According to r2SCAN, CdIn₂Te₂Se₂ (C2, No. 5) has a crystal density of 5.43 g/cm³ and a formation energy with respect to competing phases of 10 meV/atom. According to r2SCAN, YOs₂B₂ (Fddd, No. 70) has a volume of 14.6 Å3/atom.